Computed values

With PET-OMat-S (machine-learned potential), we obtain for dicopper tin trisulfide (Cu2SnS3) [Cc] a conventional cell volume of 490.7 Å³ and a number of formula units Z of 4.

With HSE06, we obtain for Pb4SeS2Te [C2/m] a conventional cell volume of 466.0 Å³ and a number of formula units Z of 2.

Calculations on CdTbCsSe3 [Cmcm] with revTPSS yield a conventional cell volume (Z = 4) of 765.1 Å³.

Calculations on ytterbium telluride (YbTe) [Fm-3m] with r2SCANh yield a conventional cell volume (Z = 4) of 254.2 Å³.

Calculations on Bi2Pb2O7 [Fd-3m] with MACE-MPA-0 (machine-learned potential) yield a conventional cell volume of 1333 Å³ and a number of atoms in the cell of 88.

With HSE06, we obtain for Al2InTlPo4 [I422] a conventional cell volume of 531.7 Å³ and a number of formula units Z of 2.

Calculations on CaCu3Al2Ta2O12 [Pn-3] with r2SCAN yield a conventional cell volume of 400.0 Å³ and a number of formula units Z of 2.

Calculations on GaInSeS [P6_3mc] with HSE06+D3 yield a conventional cell volume of 196.0 Å³, a number of formula units Z of 2 and a volume per atom of 24.50 Å³.

With SevenNet-0+D3(BJ) (machine-learned potential), we obtain for calcium nitride hydride (Ca2NH) [P-3m1] a conventional cell volume (Z = 1) of 63.57 Å³ and a volume per atom of 15.89 Å³.

Calculations on zinc-blende aluminum phosphide [F-43m] with PET-MAD-S 1.6+D3(BJ) (machine-learned potential) yield a conventional cell volume of 161.9 Å³, a number of formula units Z of 4 and a volume per atom of 20.24 Å³.

With r2SCAN, we obtain for Lu4B3C4 [C2/m] a conventional cell volume (22 atoms) of 275.7 Å³ and a volume per atom of 12.53 Å³.

With r2SCAN, we obtain for ZrW3O8 [P1] a conventional cell volume (12 atoms) of 126.7 Å³.

Calculations on SrLa2Cu [P4mm] with SG4 yield a conventional cell volume of 124.9 Å³ and a number of formula units Z of 1.

With PBEsol, we obtain for MgPb4S5 [R-3m] a conventional cell volume (hexagonal axes) of 721.6 Å³, a number of formula units Z of 3 and a volume per atom of 24.05 Å³.

Calculations on Ni4Fe [C2/m] with PET-OMat-S (machine-learned potential) yield a conventional cell volume of 109.4 Å³, a number of formula units Z of 2 and a volume per atom of 10.94 Å³.

Calculations on Ag3TeS3F [R3m] with sX-LDA yield a conventional cell volume (hexagonal axes) of 562.0 Å³ and a number of atoms in the cell of 24.

Calculations on CuMg2Ac [Cmcm] with r2SCAN yield a conventional cell volume of 401.6 Å³ and a number of atoms in the cell of 16.

With PET-OMAD-S (machine-learned potential), we obtain for Au8NbTa [Cmmm] a conventional cell volume of 339.1 Å³ and a number of atoms in the cell of 20.

Calculations on TaHfCP [R3m] with r2SCAN yield a conventional cell volume (hexagonal axes, 12 atoms) of 169.6 Å³.

Calculations on SrGaN [P4/nmm] with r2SCAN yield a conventional cell volume (Z = 2) of 112.2 Å³.

With MACE-MPA-0 (machine-learned potential), we obtain for ZnMgO2 [R-3m] a conventional cell volume (hexagonal axes) of 118.8 Å³, a number of atoms in the cell of 12 and a volume per atom of 9.901 Å³.

With r2SCAN, we obtain for Bi2SmLi3S6 [C2/m] a conventional cell volume of 517.2 Å³ and a number of atoms in the cell of 24.

Calculations on Pb5SSe4 [Immm] with HSE06 yield a conventional cell volume of 575.1 Å³ and a number of formula units Z of 2.

With LDA, we obtain for B2 CoTi [Pm-3m] (remark: doubtful) a conventional cell volume of 24.46 Å³, a number of atoms in the cell of 2 and a volume per atom of 12.23 Å³.

With r2SCAN, we obtain for fcc praseodymium a conventional cell volume (4 atoms) of 146.2 Å³.

Calculations on La2HfZrGe2 [C2/m] with MACE-MPA-0 (machine-learned potential) yield a conventional cell volume of 306.5 Å³ and a number of atoms in the cell of 12.

With HSE06, we obtain for Ti6Hf3CN2 [C2/m] a conventional cell volume (24 atoms) of 360.3 Å³.

With HSE06, we obtain for MgCd4O5 [C2/m] a conventional cell volume (20 atoms) of 246.4 Å³.

With PBE, we obtain for YCu [Pm-3m] a conventional cell volume (2 atoms) of 42.20 Å³ and a volume per atom of 21.10 Å³.

Calculations on ThSi2-type barium digermanide with r2SCAN yield a conventional cell volume (Z = 4) of 338.8 Å³ and a volume per atom of 28.23 Å³.

Calculations on NpBr4Cl2 [P-1] with r2SCAN+rVV10 yield a conventional cell volume (7 atoms) of 222.9 Å³.

Calculations on LaI2F [P6_3/mmc] with r2SCAN+D4 yield a conventional cell volume of 254.2 Å³, a number of formula units Z of 2 and a volume per atom of 31.77 Å³.